DFT results

According to HSE06, Mg1 Mn1 O12 P3 Ti1 (Cc) has a largest sphere-integrated Mn moment magnitude of 3.27 μ_B. According to PET-OMat-S (machine-learned potential), Ac1 K2 Sb1 Te4 (P2/m) has a volume per atom of 39.6 Å³ per atom.